DFT results

formula & symmetry & theory & result \\
\hline
monoclinic Ca2Rh2Bi & C2/c & r²SCAN & volume of the conventional unit cell 454.0 Å³; number of formula units Z 4 \\
orthorhombic Zn3N2 & Fmmm & PET-MAD-S 1.6 (machine-learned potential) & unit cell volume 230.5 Å³; number of atoms in the cell 20 \\
cubic Sr2InVO6 & Fm-3m & PET-OMAD-S (machine-learned potential) & unit cell volume 500.3 Å³; number of formula units Z 4 \\
η-TiNi3 & P6_3/mmc & optB86b-vdW & cell volume (16 atoms) 183.7 Å³; volume per atom 11.48 Å³ \\
CrTaF7 & Imma & r2SCAN+rVV10 & unit cell volume 565.6 Å³; number of formula units Z 4; volume per atom 15.71 Å³ \\
PbVO3 & P4/nmm & r²SCAN & cell volume (10 atoms) 152.4 Å³ \\
hexagonal La2TeSeH2 & P-6m2 & r²SCAN & unit cell volume 129.0 Å³; number of formula units Z 1 \\
HgSnAs2 & I-42d & PBE & unit cell volume (16 atoms) 474.9 Å³; volume per atom 29.68 Å³ \\